First-principles data

At the HSE06 + spin-orbit coupling level, the Hg₀.₅₆₂₅Cd₀.₄₃₇₅S₀.₃₇₅Te₀.₆₂₅/Hg₀.₅Cd₀.₅Se₀.₆₂₅Te₀.₃₇₅ heterojunction on a (110) GaSb substrate shows a CBM of the second layer relative to the first layer of -0.023 eV and a calculated band gap of the first layer of 0.353 eV.
According to HSE06 + spin-orbit coupling, the Si₁₋ₓGeₓ (x = 0.28125)/Si₁₋ₓGeₓ (x = 0.71875) heterojunction on a (001) Si substrate has a CBM of the second layer relative to the first layer of 0.173 eV, a VBM of the first layer relative to the second layer of -0.458 eV, a calculated band gap of the first layer of 0.915 eV and a calculated band gap of the second layer of 0.630 eV.
At the a dielectric-dependent hybrid + spin-orbit coupling level, Ca0.5Pb0.5GeO3/CaHfO3 on LaGaO3(001) (remark: this method failed a lab check: barrier for electrons) shows a CBM of the second layer relative to the first layer of 3.789 eV.
At the HSE06 + spin-orbit coupling level, the GaAs₁₋ₓSbₓ (x = 0.6875)/GaAs₁₋ₓSbₓ (x = 0.5) heterojunction on a (001) InP substrate shows a CBM of the second layer relative to the first layer of -0.112 eV, a VBM of the first layer relative to the second layer of 0.201 eV, a calculated band gap of the first layer of 0.652 eV and a calculated band gap of the second layer of 0.741 eV.
According to HSE06 + spin-orbit coupling, the CdS₁₋ₓSeₓ (x = 0.3125)/cadmium sulfide heterojunction on a (001) InP substrate has a CBM of the second layer relative to the first layer of 0.042 eV, a VBM of the first layer relative to the second layer of 0.264 eV, a calculated band gap of the first layer of 1.786 eV and a calculated band gap of the second layer of 2.092 eV.
At the HSE06 + spin-orbit coupling level, In0.875Al0.125As/InP on InAs0.0625P0.9375(001) shows a CBM of the second layer relative to the first layer of 0.292 eV, a VBM of the first layer relative to the second layer of 0.472 eV, a calculated band gap of the first layer of 0.598 eV and a calculated band gap of the second layer of 1.362 eV.
At the HSE06 + spin-orbit coupling level, the InₓAl₁₋ₓP (x = 0.5625)/InₓAl₁₋ₓAs (x = 0.0625) heterojunction on a (001) In₀.₀₆₂₅Al₀.₉₃₇₅As substrate shows a CBM of the second layer relative to the first layer of -0.0118 eV, a VBM of the first layer relative to the second layer of -0.203 eV, a calculated band gap of the first layer of 2.19 eV and a calculated band gap of the second layer of 1.97 eV.
According to a dielectric-dependent hybrid + spin-orbit coupling, the β-AlGaO₃/β-AlInₓGa₁₋ₓO₃ (x = 0.25) heterojunction on a (2̄01) β-AlGaO₃ substrate has a CBM of the second layer relative to the first layer of -0.263 eV, a calculated band gap of the first layer of 6.335 eV and a calculated band gap of the second layer of 5.849 eV.
At the HSE06 + spin-orbit coupling level, the indium arsenide/InₓGa₁₋ₓAs (x = 0.5) heterojunction on a (110) InAs₀.₅₆₂₅P₀.₄₃₇₅ substrate shows a CBM of the second layer relative to the first layer of -0.025 eV, a VBM of the first layer relative to the second layer of 0.023 eV, a calculated band gap of the first layer of 0.354 eV and a calculated band gap of the second layer of 0.352 eV.
According to HSE06 + spin-orbit coupling, Al0.1875Ga0.8125N/Al0.875Ga0.125N on AlN(0001) has a CBM of the second layer relative to the first layer of 0.945 eV, a calculated band gap of the first layer of 3.693 eV and a calculated band gap of the second layer of 5.327 eV.
At the HSE06 + spin-orbit coupling level, the gallium arsenide/Al₀.₄₃₇₅Ga₀.₅₆₂₅As₀.₆₈₇₅P₀.₃₁₂₅ heterojunction on a (001) GaAs substrate shows a CBM of the second layer relative to the first layer of 0.241 eV, a VBM of the first layer relative to the second layer of 0.338 eV, a calculated band gap of the first layer of 1.30 eV and a calculated band gap of the second layer of 1.88 eV.
At the HSE06 + spin-orbit coupling level, the GaAs₁₋ₓSbₓ (x = 0.4375)/InₓGa₁₋ₓAs (x = 0.375) heterojunction on a (110) InP substrate shows a CBM of the second layer relative to the first layer of -0.399 eV, a VBM of the first layer relative to the second layer of 0.322 eV, a calculated band gap of the first layer of 0.653 eV and a calculated band gap of the second layer of 0.575 eV.
According to HSE06 + spin-orbit coupling, the GaAs₁₋ₓPₓ (x = 0.5)/AlₓGa₁₋ₓAs (x = 0.625) heterojunction on a (001) GaAs substrate has a CBM of the second layer relative to the first layer of 0.009 eV, a VBM of the first layer relative to the second layer of 0.211 eV, a calculated band gap of the first layer of 1.734 eV and a calculated band gap of the second layer of 1.955 eV.
According to HSE06 + spin-orbit coupling, the AlAs₁₋ₓSbₓ (x = 0.75)/GaAs₁₋ₓSbₓ (x = 0.5625) heterojunction on a (001) GaSb substrate has a CBM of the second layer relative to the first layer of -0.686 eV, a VBM of the first layer relative to the second layer of -0.461 eV, a calculated band gap of the first layer of 1.380 eV and a calculated band gap of the second layer of 0.234 eV.
At the HSE06 + spin-orbit coupling level, Si0.8125Ge0.1875/Si0.65625Ge0.34375 on Si0.75Ge0.25(001) shows a CBM of the second layer relative to the first layer of 0.127 eV, a VBM of the first layer relative to the second layer of -0.138 eV, a calculated band gap of the first layer of 1.007 eV and a calculated band gap of the second layer of 0.996 eV.
According to HSE06 + spin-orbit coupling, the silicon/Si₁₋ₓGeₓ (x = 0.96875) heterojunction on a (001) Si₀.₂₅Ge₀.₇₅ substrate has a CBM of the second layer relative to the first layer of 0.732 eV, a VBM of the first layer relative to the second layer of -0.619 eV, a calculated band gap of the first layer of 0.627 eV and a calculated band gap of the second layer of 0.740 eV.
According to HSE06 + spin-orbit coupling, the AlₓGa₁₋ₓSb (x = 0.625)/indium arsenide heterojunction on a (001) Al₀.₆₂₅Ga₀.₃₇₅Sb substrate has a CBM of the second layer relative to the first layer of -1.391 eV, a VBM of the first layer relative to the second layer of 0.290 eV, a calculated band gap of the first layer of 1.310 eV and a calculated band gap of the second layer of 0.209 eV.
According to HSE06 + spin-orbit coupling, In0.3125Al0.6875P/In0.25Al0.75As0.75P0.25 on GaAs(001) has a CBM of the second layer relative to the first layer of 0.201 eV, a VBM of the first layer relative to the second layer of -0.380 eV, a calculated band gap of the first layer of 2.087 eV and a calculated band gap of the second layer of 1.907 eV.
At the HSE06 + spin-orbit coupling level, the Al₀.₅₆₂₅Ga₀.₄₃₇₅As₀.₉₃₇₅Sb₀.₀₆₂₅/InₓGa₁₋ₓP (x = 0.75) heterojunction on a (110) GaAs substrate shows a CBM of the second layer relative to the first layer of -0.317 eV, a VBM of the first layer relative to the second layer of 0.167 eV, a calculated band gap of the first layer of 1.771 eV and a calculated band gap of the second layer of 1.621 eV.
According to HSE06 + spin-orbit coupling, the InₓGa₁₋ₓP (x = 0.625)/AlₓGa₁₋ₓAs (x = 0.0625) heterojunction on a (001) Al₀.₂₅Ga₀.₇₅As substrate has a CBM of the second layer relative to the first layer of 0.00436 eV, a VBM of the first layer relative to the second layer of -0.379 eV, a calculated band gap of the first layer of 1.74 eV and a calculated band gap of the second layer of 1.37 eV.
According to HSE06 + spin-orbit coupling, the In₀.₉₃₇₅Al₀.₀₆₂₅As₀.₄₃₇₅P₀.₅₆₂₅/In₀.₅Al₀.₅As₀.₅Sb₀.₅ heterojunction on a (001) GaAs₀.₁₂₅Sb₀.₈₇₅ substrate has a CBM of the second layer relative to the first layer of 0.565 eV, a VBM of the first layer relative to the second layer of -0.361 eV, a calculated band gap of the first layer of 0.846 eV and a calculated band gap of the second layer of 1.049 eV.
According to a dielectric-dependent hybrid + spin-orbit coupling, the β-AlInₓGa₁₋ₓO₃ (x = 0.25)/β-(AlₓGa₁₋ₓ)₂O₃ (x = 0.625) heterojunction on a (010) β-Al₁.₂₅Ga₀.₇₅O₃ substrate has a CBM of the second layer relative to the first layer of 0.789 eV, a calculated band gap of the first layer of 5.961 eV and a calculated band gap of the second layer of 6.737 eV.
At the a dielectric-dependent hybrid + spin-orbit coupling level, the LaScₓIn₁₋ₓO₃ (x = 0.25)/LaₓBi₁₋ₓLuO₃ (x = 0.5) heterojunction on a (001) La₀.₅Bi₀.₅LuO₃ substrate (remark: this method failed a lab check: barrier for electrons) shows a CBM of the second layer relative to the first layer of -0.714 eV.
According to HSE06 + spin-orbit coupling, the gallium arsenide/In₀.₆₈₇₅Al₀.₂₅Ga₀.₀₆₂₅As₀.₄₃₇₅P₀.₅₆₂₅ heterojunction on a (001) GaAs substrate has a CBM of the second layer relative to the first layer of -0.00322 eV, a VBM of the first layer relative to the second layer of 0.237 eV, a calculated band gap of the first layer of 1.30 eV and a calculated band gap of the second layer of 1.54 eV.
At the HSE06 + spin-orbit coupling level, the magnesium sulfide/GaAs₁₋ₓSbₓ (x = 0.1875) heterojunction on a (110) GaAs substrate (remark: this method failed a lab check: barrier for electrons) shows a CBM of the second layer relative to the first layer of -0.498 eV.
According to HSE06 + spin-orbit coupling, the gallium antimonide/In₀.₀₆₂₅Al₀.₉₃₇₅As₀.₁₂₅Sb₀.₈₇₅ heterojunction on a (110) GaSb substrate has a CBM of the second layer relative to the first layer of 0.399 eV, a VBM of the first layer relative to the second layer of 0.466 eV, a calculated band gap of the first layer of 0.593 eV and a calculated band gap of the second layer of 1.458 eV.
According to HSE06 + spin-orbit coupling, Zn0.1875Cd0.8125Se/AlP0.25Sb0.75 on GaSb(110) (remark: this method failed a lab check: barrier for electrons) has a CBM of the second layer relative to the first layer of 1.014 eV.
According to HSE06 + spin-orbit coupling, the Zn₀.₁₂₅Cd₀.₈₇₅S₀.₁₈₇₅Se₀.₅Te₀.₃₁₂₅/CdS₁₋ₓSeₓ (x = 0.5625) heterojunction on a (001) ZnTe substrate has a CBM of the second layer relative to the first layer of -0.144 eV, a VBM of the first layer relative to the second layer of 0.510 eV, a calculated band gap of the first layer of 1.225 eV and a calculated band gap of the second layer of 1.591 eV.
According to HSE06 + spin-orbit coupling, the gallium arsenide/In₀.₂₅Ga₀.₇₅As₀.₃₇₅P₀.₆₂₅ heterojunction on a (001) GaAs substrate has a CBM of the second layer relative to the first layer of 0.106 eV, a VBM of the first layer relative to the second layer of 0.224 eV, a calculated band gap of the first layer of 1.304 eV and a calculated band gap of the second layer of 1.634 eV.
At the HSE06 + spin-orbit coupling level, the InₓAl₁₋ₓSb (x = 0.25)/gallium antimonide heterojunction on a (110) GaSb substrate shows a CBM of the second layer relative to the first layer of -0.290 eV, a VBM of the first layer relative to the second layer of -0.196 eV, a calculated band gap of the first layer of 1.079 eV and a calculated band gap of the second layer of 0.593 eV.
According to HSE06 + spin-orbit coupling, the gallium arsenide/In₀.₁₈₇₅Ga₀.₈₁₂₅As₀.₃₁₂₅P₀.₆₈₇₅ heterojunction on a (110) GaAs substrate has a CBM of the second layer relative to the first layer of 0.130 eV, a VBM of the first layer relative to the second layer of 0.256 eV, a calculated band gap of the first layer of 1.304 eV and a calculated band gap of the second layer of 1.690 eV.
At the HSE06 + spin-orbit coupling level, In0.5625Ga0.4375P/In0.5Ga0.5As on In0.5Ga0.5As(110) shows a CBM of the second layer relative to the first layer of -0.248 eV, a VBM of the first layer relative to the second layer of -0.325 eV, a calculated band gap of the first layer of 1.25 eV and a calculated band gap of the second layer of 0.680 eV.